Calculated properties

At the r2SCAN meta-GGA level, EuTl2 (space group P63/mmc) shows an average phonon frequency of 69 cm⁻¹, an equivalent Debye temperature for the first phonon frequency moment of 133 K, a largest gap in the vibrational density of states (VDOS) of 0 cm⁻¹, a zero-point energy of 12.9 meV atom⁻¹ and a mass-specific isochoric heat capacity at 298 K of 0.132 J/g·K. At the r²SCAN+rVV10 level, GdKGeSe4 (space group P2_1) shows a conduction-band density-of-states effective mass of 3.0 mₑ, a conduction band effective density of states N_c at 300 K of 1.3e+20 cm⁻³, a gap to the next-higher conduction band in the same spin channel of 0.16 eV, a hole eff. mass of 0.73 mₑ, a m_h* (DOS) of 1.6 mₑ and a valence band effective density of states N_v at 300 K of 5e+19 cm⁻³.